| crystal | space group | system | method | result |
|---|---|---|---|---|
| Nb2Co3Al | P63/mmc | (10-10) surface, 4.2 Å film | DFT-HSE06 | density of electronic states g(E) within roughly 0.2 eV on either side of the Fermi level 0.490 states/eV per atom |
| (001)-oriented Zr6N2O surface | Pnnm | 4.9 Å film | DFT (LDA) | density of electronic states g(E) within roughly 0.2 eV on either side of the Fermi level 0.643 states/eV per atom |
| BaNaMg2In2 | P-3m1 | - | vdW-DF-cx | density of electronic states g(E) within roughly 0.2 eV on either side of the Fermi level 0.710 states/eV per atom |
| CrNi2Ga | P4/mmm | - | HISS | density of electronic states g(E) within roughly 0.2 eV on either side of the Fermi level 0.311 states/eV per atom; spin polarisation of the electronic states near the Fermi level 13.71 %; maximum local spin moment 3.627 μB |